{"formula": "KYW2O8", "sg": "C2/m", "xc": "HSE06", "calculated E_gap [eV]": 5.2, "lab value": "KYW2O8 (C2/c): band gap 4.3 eV (single crystal)"}
{"formula": "SO2", "sg": "P1", "case": "under 0.5 GPa", "xc": "HSE06+D3", "calculated E_gap [eV]": 4.4}
{"formula": "Co2ThPaO8", "sg": "I-4m2", "xc": "HSE06", "calculated E_gap [eV]": 2.1}
{"formula": "ReMo3Se8", "sg": "P-6m2", "xc": "MS2", "calculated E_gap [eV]": 0.0}
{"formula": "Cu2CdGeSe2Te2", "sg": "Fmm2", "case": "ε_[100] = -0.8%, uniaxial", "xc": "HSE06", "remark": "doubtful", "calculated E_gap [eV]": 0.6}
{"formula": "Hf3ZrTi2Au3Cu3", "sg": "Cmm2", "case": "ε_[001] = +1.2%, uniaxial", "xc": "HISS", "calculated E_gap [eV]": 0.0}
{"formula": "Sr2LaTaN4", "sg": "Pmn2_1", "xc": "HSE06", "calculated E_gap [eV]": 2.8}
{"formula": "half-Heusler LiCdP", "sg": "F-43m", "xc": "SCAN", "calculated E_gap [eV]": 1.0, "lab value": "band gap 1.3 eV (half-Heusler)"}
{"formula": "Sr2NbO4", "sg": "I4/mmm", "case": "under 10 GPa", "xc": "r2SCAN+D3(BJ)", "calculated E_gap [eV]": 0.0}
{"formula": "C4H6S", "sg": "C2/c", "xc": "SCAN+rVV10", "calculated E_gap [eV]": 2.1}
{"formula": "CaNb2O6", "sg": "Pbcn", "case": "r²SCAN-relaxed geometry", "xc": "DD-RSH-CAM with spin-orbit coupling", "calculated E_gap [eV]": 6.6}
{"formula": "CaO", "sg": "P6_3/mmc", "xc": "DD-r2SCANH", "calculated E_gap [eV]": 6.4, "lab value": "CaO (Fm-3m): band gap 6.9 eV (direct, from optical data)"}
{"formula": "Cu3O2(AsO4)", "sg": "Cmc2_1", "xc": "HSE06", "calculated E_gap [eV]": 2.5}
{"formula": "SmTb(PO4)2", "sg": "I-4m2", "xc": "HSE06", "remark": "4f levels left out", "calculated E_gap [eV]": 7.7}
{"formula": "AuSb3S", "sg": "P2_1/m", "xc": "HSE06", "calculated E_gap [eV]": 0.0}
{"formula": "Sc2IrPd", "sg": "Cmmm", "xc": "PBEsol", "calculated E_gap [eV]": 0.0}